When cubic HgFeAl4S8 in F-43m, #216 is calculated with MACE-MPA-0 (machine-learned potential), the unit cell volume (Z = 4) is 1066 Å³.

When NbAsTe in Immm is calculated with r²SCAN+rVV10, the unit cell volume (12 atoms) is 253.2 Å³ and the volume per atom is 21.10 Å³.